When ZrTiCoNiGe2 (space group Pm) is calculated with PET-OMat-S (machine-learned potential), the unit cell volume (12 atoms) is 178.3 Å³. We ran DFT-r2SCAN on PtCrTiO6 (space group P42nm) and found that its unit cell volume is 184.7 Å³ and its number of atoms in the cell is 18. We ran r²SCAN+D3(BJ) on La2AlSi2 (space group Immm, No. 71) and found that its unit cell volume (Z = 2) is 231.6 Å³ and its volume per atom is 23.16 Å³. When Si4GeC3 (space group P-43m, No. 215) is calculated with DFT (LDA), the unit cell volume (8 atoms) is 99.47 Å³. We ran DFT-r2SCAN on Ho3GaS6 (space group Cmc2_1, No. 36) and found that its unit cell volume (Z = 4) is 898.8 Å³ and its volume per atom is 22.47 Å³. When NaAuHfO3 (space group C2/m, No. 12) is calculated with DFT-r2SCAN, the unit cell volume (24 atoms) is 348.5 Å³ and the volume per atom is 14.52 Å³. When MgSc2GeO6 (space group P2_1/c, No. 14) is calculated with rigid-ion Morse (force field), the unit cell volume (Z = 2) is 208.7 Å³. When MgZrN2 (space group I4_1/amd, No. 141) is calculated with DFT-PBEsol, the unit cell volume is 180.5 Å³, the number of formula units Z is 4 and the volume per atom is 11.28 Å³. We ran DFT-PBEsol on rock-salt CdTe (space group Fm-3m) and found that its unit cell volume is 216.5 Å³ and its number of formula units Z is 4. We ran r²SCAN+rVV10 on RbAlBr6 (space group P1, No. 1) and found that its unit cell volume is 275.9 Å³ and its number of formula units Z is 1. When WC-type hafnium monosulfide is calculated with PET-MAD-S 1.6 (machine-learned potential), the unit cell volume is 34.13 Å³, the number of atoms in the cell is 2 and the volume per atom is 17.07 Å³. We ran rev-vdW-DF2 on 1T-hafnium disulfide (space group P-3m1, No. 164) and found that its unit cell volume (Z = 1) is 65.84 Å³. We ran SevenNet-l3i5 (machine-learned potential) on In3AlGaN2P3 (space group Cm, No. 8) and found that its unit cell volume is 379.7 Å³ and its number of atoms in the cell is 20. When BaAu4In2Ga (space group R-3m) is calculated with DFT-r2SCAN, the unit cell volume (hexagonal axes) is 558.5 Å³ and the number of atoms in the cell is 24. We ran DFT-r2SCAN on YMgAlB6 (space group Pmma, No. 51) and found that its unit cell volume (18 atoms) is 178.7 Å³. We ran r²SCAN+rVV10 on Cd4Mn5Te9 (space group I-4m2, No. 119) and found that its unit cell volume (36 atoms) is 1169 Å³ and its volume per atom is 32.48 Å³.